Q: What does HSE give for Y2CrSbO7 (Imma)?
A: The calculated E_gap is 3.53 eV.

Task: estimate the r²SCAN result for Ca₂HfSnO₆ (P2₁/c, no. 14).
Answer: number of electrons in occupied 5d states per Hf atom 1.8, DOS-weighted average of E − E_VBM over occupied Hf 5d states -2.53 eV, number of electrons in occupied 5s states per Sn atom 0.6, DOS-weighted average of E − E_VBM over occupied Sn 5s states -5.86 eV, number of electrons in occupied 5p states per Sn atom 0.9 and DOS-weighted average of E − E_VBM over occupied Sn 5p states -3.39 eV

Q: What does r²SCAN give for ordered Cd₀.₅Zn₀.₅O (P2₁, no. 4)?
A: The C11 is 233 GPa, the C12 is 76.1 GPa, the C13 is 92.7 GPa, the C22 is 213 GPa, the C23 is 110 GPa and the C33 is 204 GPa.

Q: What does r²SCAN with HSE06 band edges give for hydrogen at an interstitial site in AcSF (P4/nmm, no. 129) (growth conditions most conducive to defect formation)?
A: The defect formation energy with EF halfway between the VBM and CBM is 1.13 eV.

Task: estimate the DFT-LDA result for ordered Al₂Se₀.₅S₂.₅ (Cm, no. 8) (remark: doubtful: it includes the strain energy of another functional's geometry).
Answer: alloy formation enthalpy from the P3m1 parent compounds Al₂Se₃ and Al₂S₃ 1.485 meV/atom

Q: What does HSE06+D3 give for a 2D form of Y₂CI₂ (P-3m1, no. 164) (2 monolayers)?
A: The energy of cleavage is 0.19 J/m2.

Task: estimate the HSE result for a substitutional scandium impurity at the silicon site in Si₂ON₂ (Cmc2₁, no. 36) (remark: further charges may be stable).
Answer: (0/-1) acceptor level above the valence band 0.82 eV and (0/-1) acceptor level below the conduction band 5.77 eV

Q: What does r²SCAN give for SrPt₂B₂N (I4/mmm, no. 139) (at 5 GPa)?
A: The lowest q = 0 optical phonon frequency ν_opt (minus sign if imaginary) is 93.04 cm^-1.

Task: estimate the HSE result for HgF₂ (Pnma, no. 62) (uniaxial [100] strain of +2%).
Answer: lowest q = 0 optical phonon frequency ν_opt (minus sign if imaginary) 30.19 cm^-1

Task: estimate the r²SCAN+U result for BaCu₂Si₂O₇ (Pnma, no. 62).
Answer: mean-field ordering temperature 80 K, θCW -83 K, energy width of the spin-wave spectrum 42 meV, maximum spin-wave velocity 18 km/s and slowest magnon speed 1.2 km/s

Q: What does GGA-PBEsol give for Na₂CN₂ (C2/m, no. 12)?
A: The calculated lowest direct bandgap is 3.303 eV.

Q: What does r²SCAN+rVV10 give for InBr₂Cl (C2, no. 5)?
A: The shortest In–Cl distance is 2.55 Å and the shortest In–Br distance is 2.67 Å.

Q: What does r²SCAN give for Ba₃Rh₂In₄ (C2/m, no. 12)?
A: The ρλ along the worst axis is 45.5 ×10⁻¹⁶ Ω m².

Task: estimate the EAM (force field) result for Co₄NiCu₂ (R-3m, no. 166).
Answer: lowest q = 0 optical phonon frequency ν_opt (minus sign if imaginary) 55.03 cm^-1

Q: What does r²SCAN give for Ti₃IrTe₆ (R-3, no. 148)?
A: The shortest Ir–Te distance is 2.71 Å and the shortest Ti–Te distance is 2.77 Å.

Task: estimate the r²SCAN result for Ba₂CaPd₄In₃ (P-4m2, no. 115).
Answer: free-carrier plasma frequency 3.67 eV, Fermi velocity vF (rms) 4.63 ×10⁵ m/s, product of electrical resistivity ρ and carrier mean free path λ 18.1 ×10⁻¹⁶ Ω m², lowest free-carrier plasma energy 3.33 eV, Drude plasma energy (maximum over directions) 3.83 eV and ρλ product along the best axis 16.7 ×10⁻¹⁶ Ω m²